Computed values

r2SCAN+rVV10 gives a film of AuSn(101̄1) [P6₃/mmc] on Ho(0001) [P6₃/mmc] a work of interfacial separation of 3.02 J/m^2, a shortest film–substrate distance of 2.81 angstrom and a ΔΦ (AuSn relative to Ho) of 1.26 eV.